Computed values

Compound  Space group  Functional  Result
ZrTi₂O₆  Pnma, #62  r²SCAN  volume of the unit cell (Z = 4) 380.5 Å³
Sc₄HfZrIn₂  I4/mmm, #139  MS-B86bl  volume of the unit cell (16 atoms) 371.7 Å³
K₂NaInF₆  I4/m, #87  HSE06  volume of the unit cell (Z = 2) 317.8 Å³
ScIrAs  F-43m  PBE  volume of the unit cell 229.2 Å³; number of formula units Z 4
CoCuIn  P3m1, #156  SevenNet-0 (machine-learned potential)  volume of the unit cell 44.81 Å³; number of formula units Z 1
PbBAsO₅  P3₁, #144  r²SCAN  volume of the unit cell 307.4 Å³; number of formula units Z 3
TiVSi2  P4/mmm  r²SCAN  volume of the unit cell 61.59 Å³; number of formula units Z 1; volume per atom 15.40 Å³
NbTiWCo  P4mm, #99  r²SCAN  volume of the unit cell 60.22 Å³; number of formula units Z 1
TiMg  P4/mmm  PET-OMat-S (machine-learned potential)  volume of the unit cell (Z = 1) 38.52 Å³; volume per atom 19.26 Å³
CoSiSe  P21/c  r²SCAN  volume of the unit cell (Z = 4) 177.5 Å³; volume per atom 14.79 Å³
BaSnP₂O₈  C2/m, #12  r²SCAN  volume of the unit cell (Z = 2) 340.9 Å³; volume per atom 14.20 Å³
Ba₇Nb₄MoO₂₀  P3m1, #156  r2SCAN+rVV10  volume of the unit cell 489.6 Å³; number of formula units Z 1